PBEsol gives Mo₄CrW₃Mn₄Al₄ in P4̄3m (remark: not the ground state) a total magnetic moment of 7.11 μB per formula unit.
r²SCAN+U predicts that NaLiPuBr₆ in P3̄1c has a total magnetization per formula unit of 4.00 μB.
r2SCAN gives MnFe14Al in Cmmm a total spin moment of 39.32 μB per formula unit.
r2SCAN gives LiSr4Mg7ON7 in P3m1 a total spin moment of 0.00 μB per formula unit.
HSE06 predicts that Tl₂AlBO₄ in R3 has a magnetic moment of 0.00 μB per formula unit.
PBE+U predicts that GdCo₂Sn₄ in Pnma (remark: another spin order may be lower) has a net magnetic moment of 7.06 μB/formula unit.
HSE06 gives CaCuInP₂ in P3m1 a total magnetic moment of 0.00 μB per formula unit.
r2SCAN predicts that Co3Pt2Al3 in R-3m (remark: another spin order may be lower) has a total magnetic moment of 5.32 μB/formula unit.